DFT results

| formula | symmetry | case | functional | remark | heat of formation [eV atom⁻¹] |
|---|---|---|---|---|---|
| ScCo2Ga3 | P6/mmm | - | DFT-r2SCAN | - | -0.3 |
| Ti6Bi2O | C2/m | - | DFT-HSE06 | - | -0.6 |
| Cd6Yb | I23 | - | DFT (LDA) | - | -0.2 |
| In7P2As3Sb2 | R3m | - | AM05 | doubtful: it includes the strain energy of another functional's geometry | -0.2 |
| SnMgCl6 | R-3 | - | DFT (LDA) | doubtful: it includes the strain energy of another functional's geometry | -1.4 |
| Pb2KRbS3 | Cm | - | BEEF-vdW | - | -0.8 |
| CdPb3S4 | Pmn21 | - | PET-MAD-S 1.6 (machine-learned potential) | - | -0.7 |
| CrNaF4 | P21/c | - | r2SCAN+U | - | -3.1 |
| BeCoRb2H6 | P-3m1 | - | DFT-r2SCAN | - | -0.3 |
| Ni2Ba2GeP | Cmc21 | - | DFT-r2SCAN | - | -0.8 |
| Bi2Sc6SbSe3 | C2/m | - | DFT-PBEsol | - | -1.2 |
| AgCoCaP | P4/nmm | - | DFT-r2SCAN | - | -0.6 |
| AlZnLiSc | F-43m | - | DFT-PBEsol | - | -0.3 |
| KCsPo | Pnma | - | r2SCAN+rVV10 | - | -1.1 |
| BeHfGe | P-6m2 | - | DFT-PBEsol | - | -0.6 |
| CuGa(Te1−xSex)2 (x = 0.104) | I-42d | random substitutional alloy | r2SCAN+rVV10 | - | -0.3 |
| C13H16O | Cc | - | r2SCAN+rVV10 | - | -0.1 |
| Ti3W2N6 | R-3m | - | DFT-r2SCAN | - | -1.1 |
| InAgCa | P-62m | - | DFT-r2SCAN | - | -0.4 |
| NH4LuP2O7 | P21/c | - | DFT-r2SCAN | - | -2.1 |
| cubic CsPbCl3 | Pm-3m | - | revTPSS | - | -1.5 |
| InLu3S | Pm-3m | - | LAK | - | -0.8 |
| Cu2Pt2Ni5 | C2/m | - | DFT-r2SCAN | - | 0.0 |
| Be2Mg3O2N2 | R-3m | - | DFT-HSE06 | - | -1.9 |
| Be4B6O12Se | I-43m | - | DFT-r2SCAN | - | -2.6 |
| RhCoYb2O6 | C2/m | - | r2SCAN+U | - | -2.3 |
| Ti3N4 | Pnma | - | PET-MAD-S 1.6+D3(BJ) (machine-learned potential) | - | -1.7 |
| PdBa2Ge2Si | Pmm2 | - | r2SCAN+rVV10 | - | -0.7 |
| Fe12V2Ta3Sc | I-4m2 | - | DFT-r2SCAN | - | -0.1 |
| Ga5IrNb | P4/mmm | - | DFT (LDA) | doubtful: it includes the strain energy of another functional's geometry | -0.3 |
| ZnRuY2 | P4/mmm | - | DFT-r2SCAN | - | -0.4 |
| BaMgZn2Br8 | P-3 | - | r2SCAN+rVV10 | - | -1.5 |